Simulation summary

Ag2MnTe3 (space group C2/c) by r2SCAN+rVV10 → magnetic moment 0.59 μB/atom